r²SCAN gives B2Ca3N4 (Pnnm, orthorhombic) an electron effective mass of 0.46 m_0.